DFT results

Sc₆GaP₂ in Immm | r²SCAN | density of states at the Fermi level 0.63 per eV per atom
SrCu2In4 in Pnma | r²SCAN | density of states at the Fermi level 0.31 per eV per atom
Sc₃InO in Cmcm | r²SCAN | density of states at the Fermi level 0.38 per eV per atom
BaLa₅Te₆ in C2/m | r2SCAN+rVV10 | density of states at the Fermi level 0.60 per eV per atom
SmAu₂Al₂ in P4/nmm | r²SCAN | density of states at the Fermi level 0.43 per eV per atom
NiCu₄Zn₁₅ in P4/mmm | r²SCAN | density of states at the Fermi level 0.21 per eV per atom
VFeZn₂ in I4/mmm | r²SCAN | density of states at the Fermi level 0.47 per eV per atom
TiNbP in Pnma | r²SCAN | density of states at the Fermi level 0.46 per eV per atom
HfNb₁₁ in Cmmm | r²SCAN | density of states at the Fermi level 1.40 per eV per atom
Sc₂PdAu in Fm3̄m | r²SCAN | density of states at the Fermi level 0.68 per eV per atom
Sr₂AuGa₅ in Cmcm | r²SCAN | density of states at the Fermi level 0.36 per eV per atom
rhombohedral Y₂Co₁₇ | r²SCAN | density of states at the Fermi level 0.89 per eV per atom
hexagonal Fe₇C₃ | r²SCAN | density of states at the Fermi level 0.46 per eV per atom
Ca₂Cu₄AgGa₃ in P4̄m2 | r²SCAN | density of states at the Fermi level 0.43 per eV per atom
Mn₂FeAs₂ in Ibam | r²SCAN | density of states at the Fermi level 0.21 per eV per atom
TiFe2Pt in P4/mmm | r²SCAN | density of states at the Fermi level 0.66 per eV per atom
Ag₃Al₅ in C2/m | r²SCAN | density of states at the Fermi level 0.31 per eV per atom
SrPd2GaAs in P4/nmm | r²SCAN | density of states at the Fermi level 0.63 per eV per atom
CrTi3Se6 in R-3 | r²SCAN | density of states at the Fermi level 0.48 per eV per atom
Sc₂HfPt₂ in P4/mbm | r²SCAN | density of states at the Fermi level 0.87 per eV per atom
Sr₂Au₃Al₅ in Ibam | r²SCAN | density of states at the Fermi level 0.39 per eV per atom
BaMg₄AgIn₂ in R3̄m | r²SCAN | density of states at the Fermi level 0.30 per eV per atom
Ti6AuZn5 in Cmmm | r²SCAN | density of states at the Fermi level 0.49 per eV per atom
Mg8AuSn2 in Immm | r²SCAN | density of states at the Fermi level 0.24 per eV per atom
La₄CoZn₂ in P2₁/m | r²SCAN | density of states at the Fermi level 0.83 per eV per atom
MgZr₂Nb in C2/m | r²SCAN | density of states at the Fermi level 0.88 per eV per atom
FeRu₆Al₅ in Cmmm | r²SCAN | density of states at the Fermi level 0.65 per eV per atom
V₄Mn₅Al in P4/mmm | r²SCAN | density of states at the Fermi level 0.49 per eV per atom
ScMn₃B₂ in P6/mmm | r²SCAN | density of states at the Fermi level 0.47 per eV per atom
LaMgAg₂Al in I4̄m2 | r²SCAN | density of states at the Fermi level 0.83 per eV per atom
Ca3Sc2Bi4 in C2/m | r2SCAN+rVV10 | density of states at the Fermi level 0.11 per eV per atom
Mn₃AuN in Pm3̄m | r²SCAN | density of states at the Fermi level 0.27 per eV per atom